We ran DD-RSH-CAM on a S-on-In antisite defect (S_In) in InAuS (space group P2_1/c) (remark: further charges may be stable) and found that its trap level Et − Ev (1+/1-) is 0.77 eV, its trap depth Ec − Et (1+/1-) is 0.53 eV, its trap level Et − Ev (1-/3-) is 1.26 eV and its trap depth Ec − Et (1-/3-) is 0.04 eV.
We ran r²SCAN on Sn2InNi (space group Cmce) and found that its cell volume per atom is 20.9 Å³ per atom.
When amorphous Si28.1Mg7.9O64 is calculated with r²SCAN+rVV10 (remark: a learned potential made the glass), the ρ is 2.31 g/cc.
We ran r²SCAN on AlNi6B2 (space group Immm) and found that its n(Ni 3d) per atom summed over filled states is 8.8, its Ni 3d-band center vs. EF (occupied states) is -2.30 eV, its n(Al 3p) per atom summed over filled states is 2.4, its Al 3p-band center vs. EF (occupied states) is -4.53 eV, its n(B 2p) per atom summed over filled states is 2.7 and its B 2p-band center vs. EF (occupied states) is -5.42 eV.
We ran r²SCAN on Mg6PdGa3 (space group P21/m) and found that its cell volume per atom is 18.5 Å³ per atom.
When GaAl3In2As4P2 (space group Cm) (at 1 GPa) is calculated with PET-OMat-S+D3(BJ) (machine-learned potential), the lowest optical phonon frequency at Γ (imaginary shown as negative) is 21.44 cm-1.
When VIrGe (space group F-43m) is calculated with DFT-LDA, the lowest optical phonon frequency at Γ (imaginary shown as negative) is 221.9 cm-1.
We ran r²SCAN on the (010) surface of CoNb2Si2 (space group C2/m) (7.3 Å film) and found that its specific surface energy is 2.87 J/m2.